Simulation summary

tetragonal HfNi$_2$B$_2$ (I4/mmm) by r2SCAN → interband part of Im ε(ω) at a photon energy of 0.5 eV 61, interband part of Im ε(ω) at a photon energy of 0.75 eV 59, interband part of Im ε(ω) at a photon energy of 1 eV 51, interband part of Im ε(ω) at a photon energy of 1.25 eV 34, interband part of Im ε(ω) at a photon energy of 1.5 eV 22, interband part of Im ε(ω) at a photon energy of 2 eV 17
delafossite CuInO2 (R-3m), interstitial In, in the growth that favours it most by r²SCAN with HSE06 band edges (remark: further charges may be stable) → defect formation energy of the +3 charge state for E$_F$ at the valence band edge 2.28 eV, defect formation energy of the +2 charge state for E$_F$ at the valence band edge 2.14 eV, defect formation energy of the +1 charge state for E$_F$ at the valence band edge 2.60 eV